First-principles data

formula  symmetry  method  result  lab value
PdSn4 with Au on 1 of 4 Pd sites and Pb on 2 of 16 Sn sites  -  r²SCAN  volume change on forming from the elements -2.27 %; heat of formation -0.197 eV/atom; energy above competing phases 0.018 eV/atom  -
TiFe₆Al₆  Immm  r²SCAN  energy above hull 0.0 meV/atom; cohesive energy 4.47 eV/atom; states at Fermi level 0.36 per eV per atom; unenhanced Sommerfeld coefficient 11.0 mJ/(mol K²); density 5.19 g/cm³  -
Hf₄AlSnC₂  P6̄m2  r²SCAN  energy above hull 25 meV/atom; cohesive energy 6.75 eV/atom; states at Fermi level 0.31 per eV per atom; unenhanced Sommerfeld coefficient 5.76 mJ/(mol K²); density 10.84 g/cm³; formation energy with spin-orbit coupling -0.807 eV/atom  -
tetragonal ZnP₂  -  r²SCAN  vibrational entropy (50 K) 5.4 J/(mol K); vibrational entropy (100 K) 20.1 J/(mol K); vibrational entropy (200 K) 50.1 J/(mol K); vibrational entropy (298 K) 73.8 J/(mol K); vibrational entropy (600 K) 121.8 J/(mol K); vibrational entropy (1000 K) 159.0 J/(mol K)  standard entropy = 60.2 J/(mol K) (tetragonal, 298 K)